Computed values

| crystal | space group | theory | result |
|---|---|---|---|
| Mg$_2$HfSnO$_6$ | #123 | DFT (PBEsol) | volume of the conventional unit cell (Z = 1) 130.0 Å³ |
| LaPd$_2$GaGe | #129 | DFT (PBEsol) | unit cell volume 189.7 Å³; number of atoms in the cell 10; volume per atom 18.97 Å³ |